DFT (r2SCAN) predicts that ZnIn₈ (I4/mmm) has a cell volume V (Z = 2) of 460.1 Å³. r2SCAN+rVV10 gives K₂CuV₂O₇ (P4̄2₁m) a conventional cell volume (24 atoms) of 389.0 Å³. DFT (r2SCAN) predicts that Ni₆Zn₅Sn (Cmmm) has a volume of the unit cell (24 atoms) of 292.8 Å³. MACE-MPA-0 (machine-learned potential) gives Sc₂AlGaO₆ (Cm) a volume of the unit cell of 226.5 Å³ and a number of atoms in the cell of 20.